Computed values

Compound & Space group & Case & Method & Remark & Result \\
\hline
Si2ON2 & Cmc21 & F on N's site & HSE & - & transition level above valence band (+2/0) 2.67 eV; transition level below conduction band (+2/0) 3.91 eV; transition level above valence band (0/-1) 4.47 eV; transition level below conduction band (0/-1) 2.12 eV; transition level above valence band (-1/-2) 4.63 eV; transition level below conduction band (-1/-2) 1.96 eV \\
ordered Hf₀.₅Zr₀.₅O₂ & Cmmm, No. 65 & substitutional N on the O site, on the 4g position, fractional coordinates 0.3, 0, 0 & HSE & - & transition level above valence band (0/-1) 1.82 eV; transition level below conduction band (0/-1) 3.49 eV \\
O4 Sn1 Zn2 & Cmmm, No. 65 & H in an interstitial position & HSE & - & transition level above valence band (+1/0) 2.47 eV; transition level below conduction band (+1/0) 0.01 eV \\
Ga(IO3)3 & P63 & F on O's site, site 6c at 0.05 0.22 0.89 & HSE & - & transition level above valence band (+1/-1) 2.72 eV; transition level below conduction band (+1/-1) 2.19 eV \\
Ag2 O9 Ti4 & C2/m, No. 12 & Ag self-interstitial & HSE & - & transition level above valence band (+1/0) 3.01 eV; transition level below conduction band (+1/0) 0.16 eV \\
orthorhombic BiSbSe3 & Pnma & Sn on Sb's site & HSE & - & transition level above valence band (+1/-1) 0.58 eV; transition level below conduction band (+1/-1) 0.75 eV \\
Be1 Cd1 Te2 & I4̄2d, No. 122 & substitutional In on the Cd site & HSE & - & transition level above valence band (+1/0) 1.82 eV; transition level below conduction band (+1/0) 0.91 eV; transition level above valence band (0/-1) 2.01 eV; transition level below conduction band (0/-1) 0.72 eV \\
F6 Ho1 Na1 Rb2 & I4/m, No. 87 & substitutional Ba on the Rb site & r²SCAN with HSE06 band edges & further charges may be stable; 4f levels left out & transition level above valence band (+1/0) 7.89 eV; transition level below conduction band (+1/0) 1.00 eV \\